At the r2SCAN+rVV10 level, AgNCO (Pm) shows a unit cell volume of 106.6 Å³ and a number of atoms in the cell of 8.

According to PBEsol, AlMg2O8Sc3 (R-3m, No. 166) has a conventional cell volume (hexagonal axes) of 473.3 Å³, a number of formula units Z of 3 and a volume per atom of 11.27 Å³.

At the r2SCAN+rVV10 level, Rb6NbP4 (P63mc) shows a unit cell volume of 787.2 Å³ and a number of formula units Z of 2.

According to PBEsol, Ge2PdPt3Si2 (Pm, No. 6) has a unit-cell volume of 123.7 Å³ and a number of formula units Z of 1.

At the r2SCAN+D4 level, zinc-blende CdTe (F-43m) shows a volume of the conventional unit cell (8 atoms) of 278.5 Å³ and a volume per atom of 34.81 Å³.

According to r2SCAN+U, Ba16GeMn7O32 (C2/m, No. 12) has a cell volume of 1644 Å³, a number of atoms in the cell of 112 and a volume per atom of 14.68 Å³.

According to r2SCAN, CrRhTa2 (Fm-3m, No. 225) has a cell volume V (Z = 4) of 244.3 Å³ and a volume per atom of 15.27 Å³.

According to r2SCAN, Y2CuHfO6 (P21/c) has a unit cell volume of 241.2 Å³ and a number of formula units Z of 2.

At the AM05 level, spinel Al2CdO4 shows a conventional cell volume (Z = 8) of 597.2 Å³.

According to r2SCAN, Ge3TaTi4 (P-31m, No. 162) has a unit cell volume (Z = 2) of 260.8 Å³.

At the PBEsol level, ZnSnO3 (C2/m) shows a unit cell volume (Z = 4) of 270.0 Å³ and a volume per atom of 13.50 Å³.

According to PBE, BeLiO4P (I-4, No. 82) has a volume of the conventional unit cell of 141.8 Å³, a number of formula units Z of 2 and a volume per atom of 10.13 Å³.

At the HSE06 level, MoPt3 (P63/mmc) shows a conventional cell volume (8 atoms) of 120.4 Å³.

According to EAM (force field), Al4Co10NiPt (Imm2, No. 44) has a unit cell volume of 396.6 Å³ and a number of atoms in the cell of 32.

At the LDA level, MnNb (Pm-3m, No. 221) shows a unit-cell volume of 27.40 Å³, a number of atoms in the cell of 2 and a volume per atom of 13.70 Å³.

According to PBEsol, NiPd5Si3 (Amm2, No. 38) has a unit cell volume (Z = 2) of 242.4 Å³.